crystal & space group & system & functional & remark & result & lab value \\
\hline
amorphous Ge$_{0.2}$As$_{0.3}$Te$_{0.39}$S$_{0.11}$ & - & - & r2SCAN with HSE06's shift & a learned potential made the glass; this method failed a lab check: Tauc gap, between like materials & calculated optical band gap (Tauc) 0.765 eV & - \\
Ba$_3$In$_2$ & I4/mmm & - & r2SCAN & - & resistivity × MFP, worst axis 116 ×10⁻¹⁶ Ω m² & - \\
ZrVO$_4$F & C2/m & electrons & r2SCAN + spin-orbit coupling & - & Seebeck coefficient (1e+18 cm⁻³ doping, 300 K) -571 μV/K; Seebeck coefficient (1e+19 cm⁻³ doping, 300 K) -374 μV/K; Seebeck coefficient (1e+20 cm⁻³ doping, 300 K) -186 μV/K; Seebeck coefficient (1e+21 cm⁻³ doping, 300 K) -50 μV/K & - \\
I4/mmm Na3PaF8(110) on I-42d CuGaS2(110) & - & - & r2SCAN+rVV10 with HSE06 band edges & - & VBM of the film relative to the substrate -5.05 eV; CBM of the film relative to the substrate -0.922 eV & - \\
Sc$_2$Nb$_3$Si$_4$ & Pnma & (001)-oriented surface, Sc$_2$Nb$_2$ termination above Si & r2SCAN & - & specific surface energy 2.4 J/m2 & - \\
W$_2$Mo$_2$Co & Cm & - & PBEsol & - & bulk modulus B 276 GPa & - \\
RbRhIrSb$_2$ & I-4m2 & - & r2SCAN+rVV10 & - & mean atomic volume 26 Å^3/atom & - \\
Rb2KWS4 & I-4 & - & HSE06 & - & calculated band-gap energy 0.8 eV & - \\
TaRu$_7$ & P-6m2 & - & r2SCAN & - & bulk modulus B 313 GPa & - \\
BaAg$_4$As$_3$ & P4/mmm & - & r2SCAN & - & resistivity × MFP, worst axis 28.3 ×10⁻¹⁶ Ω m² & - \\
RhPt2Bi4 & C2/m & (001) surface, 18.2 Å film & MS1 & - & E$_{vac}$ − E$_F$ 4.2 eV & - \\
Al$_2$Ge$_2$O$_7$ & C2/c & point defect $\mathrm{Al_{i}}$, defect formation energy minimized over growth conditions & r2SCAN with HSE06 band edges & - & E$_{form}$ at the VBM (q = +3) -5.63 eV; E$_{form}$ at the VBM (q = +1) 1.29 eV; E$_{form}$ at the VBM (q = 0) 6.81 eV & - \\
Ho$_6$IrO$_{12}$ & R-3 & - & Meep, on r2SCAN with the gap of HSE06 & - & extinction ratio of the wire-grid polariser at a wavelength of 193 nm 14.1 dB; transmittance of the wire-grid polariser at a wavelength of 193 nm 40 % & - \\
Ag2CdI4 & I-42m & holes & r2SCAN + spin-orbit coupling & - & maximum power factor divided by relaxation time at 300 K 7.6 ×10¹⁰ W/(m K² s); maximum power factor divided by relaxation time at 600 K 22 ×10¹⁰ W/(m K² s); maximum power factor divided by relaxation time at 900 K 34 ×10¹⁰ W/(m K² s) & - \\
Zr3S3SeTe2 & Cm & -3% biaxial strain in the (001) plane & r2SCAN+D3(BJ) & - & strain energy 23.15 meV atom⁻¹; mean biaxial stress (tension positive) -4.839 GPa & - \\
51R-carborundum & - & - & GW (G0W0@r2SCAN) & - & calculated minimum direct band gap 4.47 eV; quasiparticle weight at the valence band maximum 0.80; Z(CBM) 0.83 & SiC (3C, F-43m): smallest direct gap = 6.0 eV (298 K) \\